Simulation summary

We ran r2SCAN meta-GGA on MnCu3 (space group Pm-3m) and found that its energy above hull is 51 meV/atom, its cohesive energy is 3.72 eV/atom, its states at Fermi level is 0.45 per eV per atom, its unenhanced Sommerfeld coefficient is 4.24 mJ/(mol K²) and its density is 8.23 g/cm³.
When Hf7B4C4 (space group Immm) is calculated with r2SCAN, harmonic, the vibrational entropy at 298 K by r2SCAN is 290 J/(mol K), the highest phonon at Γ without the LO shift by r2SCAN is 724 cm⁻¹, the most imaginary phonon (negative, or 0 if there is none) by r2SCAN is 0 cm⁻¹, the lowest optical phonon at Γ (negative if imaginary) by r2SCAN is 63 cm⁻¹, the mean phonon frequency by r2SCAN is 376 cm⁻¹ and the zero-point energy by r2SCAN is 70.0 meV per atom.